With PET-OMAD-S (machine-learned potential), we obtain for antifluorite Na2S [Fm-3m] a unit cell volume (Z = 4) of 275.5 Å³.

With PBE, we obtain for Ti6BSi2 [P-62m] a unit cell volume (Z = 1) of 132.3 Å³.

With LDA, we obtain for NbRuIrCo [Pmmm] a unit cell volume of 53.72 Å³ and a number of atoms in the cell of 4.

Calculations on CaBe2Ge2-type CeNi2As2 with PBEsol yield a unit cell volume of 159.0 Å³ and a number of formula units Z of 2.

Calculations on scandium orthotantalate (ScTaO4) [P-4m2] with PBE yield a unit cell volume (Z = 1) of 64.81 Å³.

Calculations on rubidium hexachloroplumbate(IV) (Rb2PbCl6) [Fm-3m] with PBEsol+D3(BJ) yield a unit cell volume (36 atoms) of 980.3 Å³.

With PBEsol, we obtain for beryllium selenide (BeSe) [P42/mnm] a unit cell volume (8 atoms) of 141.5 Å³.

Calculations on WSBr4 [I4] with r2SCAN+rVV10 yield a unit cell volume (Z = 2) of 365.3 Å³ and a volume per atom of 30.44 Å³.

With HISS, we obtain for Pt8In [I4/mmm] a unit cell volume (18 atoms) of 276.8 Å³.

Calculations on Mg2V3O8 [P63mc] with r2SCAN+U yield a unit cell volume of 274.0 Å³, a number of formula units Z of 2 and a volume per atom of 10.54 Å³.

With r2SCAN+U, we obtain for IrV7O16 [Cmmm] a unit cell volume of 478.1 Å³ and a number of formula units Z of 2.

With r2SCAN+rVV10, we obtain for Fr2Mg2Po3 [C2/m] a unit cell volume of 611.5 Å³ and a number of atoms in the cell of 14.